Calculated properties

When NiS2O6F2 in P-3, no. 147 is calculated with hybrid DFT (HSE06), the calculated Eg (1L) is 5.93 eV.
We ran hybrid DFT (HSE06) on SmSI in R-3m, no. 166 (remark: 4f levels left out) and found that its calculated Eg (1L) is 3.54 eV.
We ran hybrid DFT (HSE06) on Sb4(P2Se6)3 in P2_1/c, no. 14 and found that its calculated Eg (1L) is 2.33 eV.
When NpS2I2 in C2/m, no. 12 is calculated with hybrid DFT (HSE06), the calculated Eg (1L) is 2.16 eV.
We ran hybrid DFT (HSE06) on the indium sulfide InS in P-6m2, no. 187 and found that its calculated Eg (1L) is 2.76 eV.
We ran hybrid DFT (HSE06) on Li(NH3)At in P2_1, no. 4 and found that its calculated Eg (1L) is 4.28 eV.
When AgCu2Se2 in P-3m1 is calculated with r2SCAN+rVV10, the calculated Eg (1L) is 0.00 eV.
When Pb2HgO2Cl2 in C2/m, no. 12 is calculated with hybrid DFT (HSE06), the calculated Eg (1L) is 4.15 eV.
We ran hybrid DFT (HSE06) on the strontium mercury chloride SrHg2Cl6 in C2/m, no. 12 and found that its calculated Eg (1L) is 3.52 eV.
When the niobium oxide Nb2O5 in P2_1/m, no. 11 is calculated with r2SCAN+rVV10, the calculated Eg (1L) is 3.32 eV and the calculated minimum vertical band gap of the free-standing layer is 3.35 eV.
When the manganese fluoride MnF4 in Cmce, no. 64 is calculated with hybrid DFT (HSE06), the calculated Eg (1L) is 2.95 eV.
We ran r2SCAN+rVV10 on CuS2Br in P2_1/c, no. 14 and found that its calculated Eg (1L) is 1.13 eV and its calculated minimum vertical band gap of the free-standing layer is 1.17 eV.
We ran hybrid DFT (HSE06) on TeSeO4 in Pmmn and found that its calculated Eg (1L) is 4.98 eV.
When SnTeS4 in C2/m, no. 12 is calculated with hybrid DFT (HSE06), the calculated Eg (1L) is 1.43 eV.
When the platinum iridium sulfide PtIrS4 in C2/m, no. 12 is calculated with r2SCAN+rVV10, the calculated Eg (1L) is 0.00 eV.
When the manganese iron chloride Mn3FeCl8 in C2/m, no. 12 is calculated with r2SCAN+U+rVV10, the calculated Eg (1L) is 3.09 eV and the calculated single-layer minimum direct Eg (same spin channel) is 3.11 eV.